{"formula": "LaCrGa5", "sg": "P4/mmm", "xc": "r2SCAN", "E_above_hull [meV per atom]": 132, "cohesive energy per atom [eV per atom]": 3.39, "N(E_F) [per eV per atom]": 0.33, "band-structure Sommerfeld coefficient γ_band [mJ/(mol K²)]": 5.46, "ρ [g/cm³]": 6.37}
{"formula": "Ti2Ir9Zn", "sg": "P4/mmm, no. 123", "xc": "r2SCAN", "E_above_hull [meV per atom]": 55, "cohesive energy per atom [eV per atom]": 6.76, "N(E_F) [per eV per atom]": 0.97, "band-structure Sommerfeld coefficient γ_band [mJ/(mol K²)]": 27.4, "ρ [g/cm³]": 18.4, "E_form (SOC) [eV per atom]": -0.510}
{"formula": "YCo2B2C", "sg": "I4/mmm, no. 139", "xc": "r2SCAN", "E_above_hull [meV per atom]": 31, "cohesive energy per atom [eV per atom]": 6.02, "N(E_F) [per eV per atom]": 0.40, "band-structure Sommerfeld coefficient γ_band [mJ/(mol K²)]": 5.70, "ρ [g/cm³]": 6.20}
{"formula": "Sr5(O2)(PO4)3", "sg": "P63/m, no. 176", "xc": "r2SCAN", "E_above_hull [meV per atom]": 0.0, "cohesive energy per atom [eV per atom]": 5.64, "N(E_F) [per eV per atom]": 0.07, "band-structure Sommerfeld coefficient γ_band [mJ/(mol K²)]": 3.3, "ρ [g/cm³]": 4.16}